Calculated properties

Fe4Ni4Rh5 (I4/m) / DFT-r2SCAN / electrons per atom (filled shells, Fe 3d) 6.5 / band centre from the Fermi level (filled shells, Fe 3d) -3.45 eV / electrons per atom (filled shells, Ni 3d) 8.8 / band centre from the Fermi level (filled shells, Ni 3d) -2.15 eV / electrons per atom (filled shells, Rh 4d) 8.4 / band centre from the Fermi level (filled shells, Rh 4d) -2.85 eV